Calculated properties

ScMo2N3 (P3m1) | DFT (r2SCAN) | volume of the unit cell (24 atoms): 250.3 Å³
Ge2SeS (P21/m) | r2SCAN+rVV10 | cell volume V: 353.8 Å³ | number of formula units Z: 4
Co2GeO4 (Fd-3m) | r2SCAN+U | cell volume V (Z = 8): 579.0 Å³
Ta4Nb4Co (I4/mmm) | DFT-PBEsol | volume of the conventional unit cell: 301.9 Å³ | number of formula units Z: 2